Simulation summary

When n-type conduction in hexagonal gallium(III) sulfide (space group P6₁) is calculated with r2SCAN + SOC, the maximum power factor divided by relaxation time at room temperature with a Seebeck coefficient magnitude of at least 100 μV/K is 2.1 ×10¹⁰ W/(m K² s).